{"compound": "Ti2Al2C", "space_group": "P-3m1", "method": "r2SCAN+D4", "unit cell volume [Å³]": 70.55, "number of atoms in the cell": 5}
{"compound": "Heusler DyPd2Sn", "method": "r2SCAN", "cell volume V (16 atoms) [Å³]": 306.4, "volume per atom [Å³]": 19.15}
{"compound": "brownmillerite dicalcium aluminate", "method": "SevenNet-l3i5 (machine-learned potential)", "cell volume [Å³]": 418.6, "number of formula units Z": 4}
{"compound": "TaNbMoP3", "space_group": "P-6", "method": "LDA", "volume of the unit cell [Å³]": 88.75, "number of atoms in the cell": 6, "volume per atom [Å³]": 14.79}
{"compound": "Ti2MnPd9", "space_group": "P4/mmm", "method": "r2SCAN", "cell volume V (12 atoms) [Å³]": 177.7}
{"compound": "InGaAlP3", "space_group": "P3m1", "method": "PET-MAD-S 1.6+D3(BJ) (machine-learned potential)", "unit cell volume (6 atoms) [Å³]": 130.7}
{"compound": "Ni2PdIn", "space_group": "P4/mmm", "method": "SevenNet-l3i5 (machine-learned potential)", "cell volume V (4 atoms) [Å³]": 57.72}
{"compound": "CaPtGeSi2", "space_group": "I4mm", "method": "MS2", "unit cell volume (Z = 2) [Å³]": 181.8}